When Ta2N3 in #115 is calculated with PBEsol, harmonic, the top-to-bottom frequency ratio of the lowest-lying gap in the PBEsol phonon spectrum (1 when there is no gap) is 1.58, the ZPE (PBEsol) is 77.7 meV atom⁻¹ and the vibrational entropy at 298 K (PBEsol) is 83.0 J/(mol K). When Pt3Au2Ga6Al4 in #166 is calculated with PBEsol, harmonic, the top-to-bottom frequency ratio of the lowest-lying gap in the PBEsol phonon spectrum (1 when there is no gap) is 1.1, the ZPE (PBEsol) is 29.7 meV atom⁻¹ and the vibrational entropy at 298 K (PBEsol) is 538 J/(mol K).